Computed values

MgSnGe2N4 (space group Cm) by PBEsol => conventional cell volume 213.2 Å³, number of atoms in the cell 16, volume per atom 13.32 Å³
Sr2MnO3 (space group #15) by PET-OMat-S (machine-learned potential) (remark: not the ground state) => unit cell volume 791.4 Å³, number of formula units Z 8
TaGaP (space group P4/nmm) by PBEsol => cell volume V 93.22 Å³, number of atoms in the cell 6, volume per atom 15.54 Å³
Fe9O11(OH)4Br (space group P1) by r2SCAN+U+rVV10 => unit cell volume (29 atoms) 335.2 Å³
Pb3S (space group #57) by r2SCAN+rVV10 => unit cell volume (Z = 20) 2281 Å³
CaSb2O4 (space group #12) by r2SCAN+rVV10 => cell volume V 458.4 Å³, number of formula units Z 4
In3Ag5 (space group #38) by r2SCAN => volume of the unit cell 307.9 Å³, number of formula units Z 2, volume per atom 19.24 Å³
TiMoPd (space group #129) by r2SCAN => cell volume V (6 atoms) 92.78 Å³, volume per atom 15.46 Å³
Al4PAs2Sb (space group #25) by PET-MAD-S 1.6 (machine-learned potential) => unit cell volume (8 atoms) 190.3 Å³
Y2MgCu2 (space group #127) by PBE => cell volume (10 atoms) 217.8 Å³
TiSi4C5 (space group #119) by mBEEF => volume of the conventional unit cell (20 atoms) 215.7 Å³, volume per atom 10.79 Å³
rock salt LiCl (space group #225) by RPBE => unit cell volume (8 atoms) 146.7 Å³